Computed values

At the r²SCAN+rVV10 level, monoclinic Cs2Na2PuS4 (C2/m) shows a spacing between the uppermost valence band and the next one of like spin of 0.09 eV.
According to rev-vdW-DF2, SnGeSSe (Pm) has an orientationally averaged effective hole mass (harmonic average) of 0.282 mₑ.
According to WC, rhombohedral Ca2Pd3Ag (R-3m) has an electronic density of states near the Fermi level (within about 0.2 eV) of 0.430 states/eV per atom.
At the hybrid DFT (HSE06) level, orthorhombic zinc(II) carbonate (Pnma) shows a calculated smallest direct gap of 5.89 eV and a bandgap calculated with spin–orbit coupling (SOC) of 5.89 eV.
At the r²SCAN+rVV10 level, orthorhombic Y3ScSb2 (Immm) shows a stiffness coefficient c44 of 41.0 GPa, a stiffness coefficient c55 of 36.7 GPa and a stiffness coefficient c66 of 59.6 GPa.
At the r²SCAN+rVV10 level, hexagonal La3RuBi (P63/mmc) shows a reflectivity at 450 nm of 52 %, a reflectivity at 550 nm of 51 %, a reflectivity at 633 nm of 52 % and a reflectivity at 650 nm of 52 %.
According to GAM, the neutral point defect Ta_Mo (next to 2 Mo and 6 W) in monoclinic TaW8Mo3 (C2/m) (36 atoms per supercell, pure elements as reference) (remark: doubtful: it includes the strain energy of another functional's geometry) has a formation energy of -0.4 eV.
According to r²SCAN-L, trigonal ytterbium oxide selenide (P-3m1) (pressurized to 3 GPa) (remark: 4f levels left out) has a calculated Eg of 2.5 eV.
At the DFT (r2SCAN) level, orthorhombic bismuth vanadium tetraoxide (Cmcm) shows an electron occupation of the 2p subshell per oxygen atom of 4.8 and an occupied O 2p band centre relative to the VBM of -3.04 eV.
According to HSE06 + spin-orbit coupling, electrons as charge carriers in monoclinic Ag2HgSnSeS3 (Cm) has a maximum S²σ/τ at 300 K of 1.3 ×10¹⁰ W/(m K² s), a maximum S²σ/τ at 600 K of 3.7 ×10¹⁰ W/(m K² s) and a maximum S²σ/τ at 900 K of 6.7 ×10¹⁰ W/(m K² s).
At the DFT (r2SCAN) level, the Sc_Sn + Sn_Sc antisite pair in hexagonal ScMn6Sn6 (P6/mmm) (charge: 0) shows an antisite pair formation energy (nearby sites) of 1.16 eV.
According to DFT (r2SCAN), orthorhombic NbMnP (Pnma) has a site-averaged Mn spin moment (incl. induced contributions) of 2.32 μB.
According to DFT (r2SCAN), the rhombohedral Ta11NbN12(10-11) surface (R32) has an E_surf of 3.4 J m⁻².
According to r²SCAN shifted to the HSE06 gap + spin-orbit coupling, cubic NaRaIrH6 (F-43m) has a static refractive index n(0) of 1.88, a high-frequency dielectric constant of 3.55, a n at 589 nm of 1.93, a constringence of 30, a direct optical absorption onset E_onset at 1 μm⁻¹ of 4.82 eV and a calculated onset–gap separation (E_onset − E_gap) of 0.58 eV.
At the hybrid DFT (HSE06) level, Se vacancy in Zn5SeS4 (I-4m2) shows a (+2/0) level relative to the valence band maximum of 1.48 eV, a (+2/0) level's depth below the conduction band minimum of 1.57 eV, an acceptor ionization energy (0/-1) of 2.55 eV, a (0/-1) level's depth below the conduction band minimum of 0.50 eV, a (-1/-2) level relative to the valence band maximum of 2.70 eV and a (-1/-2) level's depth below the conduction band minimum of 0.35 eV.
According to r²SCAN with HSE06 band edges, crystalline Ru3W/amorphous ZrO2, with 4.5 O/nm² at the interface (remark: a learned potential made the glass; doubtful) has a p-type barrier height of 3.482 eV.